- stannite Cu2CdSiTe4: HSE06 magnetic moment 0.0 μB/atom
- TaNb2B6 (P6/mmm): r2SCAN states at the Fermi level 0.32 per eV per atom
- trigonal Al3NPAs (P3m1), (11-20)-plane biaxial strain: -0.5%: PBEsol calculated band gap 0.0 eV
- tetragonal Rb3MnCl5 (I4/mcm): PET-OMat-S (machine-learned potential) lowest optical phonon at the zone centre (negative if imaginary) 21.59 cm⁻¹